Simulation summary

* yttrium aluminum oxide (Y3AlO) in R-3m, no. 166, substitutional Fe impurity at the Al site, 1 out of 7: PBEsol density of states within about 0.4 eV of the Fermi level 0.557 states/eV per atom, spin polarisation near the Fermi level -9.44 %, largest spin moment on one atom 2.647 μB
* sodium holmium iodide (Na3HoI6) in C2, no. 5: r²SCAN+rVV10 electron density of states mass 2.6 m_e, effective density of conduction states at 300 K 1.1e+20 per cm³, distance to the next conduction band 0.08 eV, hole mass 1.7 m_e, hole density of states mass 2.7 m_e, effective density of valence states at 300 K 1.1e+20 per cm³